Simulation summary

1. Sc3In (Pm-3m): DFT-r2SCAN energy above the hull (EAH) 17 meV atom⁻¹, cohesive energy 3.98 eV per atom, density of states at the Fermi level 0.60 per eV per atom, bare Sommerfeld coefficient 5.68 mJ/(mol K²), mass density 4.48 g/cm^3 [expt.: Sc3In (hexagonal, P63/mmc): density 4.38 g/cm³]
2. Mg3In4Ga (C2/m): DFT-r2SCAN energy above the hull (EAH) 82 meV atom⁻¹, cohesive energy 2.24 eV per atom, density of states at the Fermi level 0.37 per eV per atom, bare Sommerfeld coefficient 7.04 mJ/(mol K²), mass density 5.32 g/cm^3
3. Mn<sub>3</sub>Ga<sub>4</sub> (C2/m): DFT-r2SCAN energy above the hull (EAH) 58 meV atom⁻¹, cohesive energy 3.16 eV per atom, density of states at the Fermi level 0.48 per eV per atom, bare Sommerfeld coefficient 7.98 mJ/(mol K²), mass density 6.95 g/cm^3
4. WNiRh<sub>2</sub> (I4/mmm): DFT-r2SCAN energy above the hull (EAH) 45 meV atom⁻¹, cohesive energy 6.06 eV per atom, density of states at the Fermi level 0.83 per eV per atom, bare Sommerfeld coefficient 7.88 mJ/(mol K²), mass density 13.92 g/cm^3, formation enthalpy with spin-orbit coupling -0.178 eV per atom
5. Mg<sub>8</sub>AuGa<sub>2</sub> (C2/m): DFT-r2SCAN energy above the hull (EAH) 35 meV atom⁻¹, cohesive energy 2.28 eV per atom, density of states at the Fermi level 0.32 per eV per atom, bare Sommerfeld coefficient 8.4 mJ/(mol K²), mass density 3.99 g/cm^3, formation enthalpy with spin-orbit coupling -0.219 eV per atom
6. SrAuAl2 (Cmcm): DFT-r2SCAN energy above the hull (EAH) 16 meV atom⁻¹, cohesive energy 3.68 eV per atom, density of states at the Fermi level 0.36 per eV per atom, bare Sommerfeld coefficient 3.36 mJ/(mol K²), mass density 6.11 g/cm^3, formation enthalpy with spin-orbit coupling -0.603 eV per atom
7. Sc2PdSi3 (P6/mmm): DFT-r2SCAN energy above the hull (EAH) 46 meV atom⁻¹, cohesive energy 5.15 eV per atom, density of states at the Fermi level 0.46 per eV per atom, bare Sommerfeld coefficient 6.48 mJ/(mol K²), mass density 4.52 g/cm^3
8. CaIr4In2Sn4 (I-42m): DFT-r2SCAN energy above the hull (EAH) 0.0 meV atom⁻¹, cohesive energy 4.87 eV per atom, density of states at the Fermi level 0.06 per eV per atom, bare Sommerfeld coefficient 1.5 mJ/(mol K²), mass density 10.63 g/cm^3, formation enthalpy with spin-orbit coupling -0.455 eV per atom
9. La<sub>4</sub>RuCu (C2/c): DFT-r2SCAN energy above the hull (EAH) 82 meV atom⁻¹, cohesive energy 4.48 eV per atom, density of states at the Fermi level 1.05 per eV per atom, bare Sommerfeld coefficient 14.76 mJ/(mol K²), mass density 6.53 g/cm^3
10. NaSi<sub>6</sub> (Cmcm): DFT-r2SCAN energy above the hull (EAH) 63 meV atom⁻¹, cohesive energy 4.11 eV per atom, density of states at the Fermi level 0.26 per eV per atom, bare Sommerfeld coefficient 4.27 mJ/(mol K²), mass density 2.39 g/cm^3 [expt.: density 2.395 g/cm³]
11. Ni8N (Fm-3m): DFT-r2SCAN energy above the hull (EAH) 79 meV atom⁻¹, cohesive energy 4.59 eV per atom, density of states at the Fermi level 1.18 per eV per atom, bare Sommerfeld coefficient 25.11 mJ/(mol K²), mass density 8.80 g/cm^3
12. Mn₃AuN (Pm3̄m, #221): DFT-r2SCAN energy above the hull (EAH) 0.0 meV atom⁻¹, cohesive energy 4.08 eV per atom, density of states at the Fermi level 0.27 per eV per atom, bare Sommerfeld coefficient 3.15 mJ/(mol K²), mass density 9.63 g/cm^3, formation enthalpy with spin-orbit coupling -0.518 eV per atom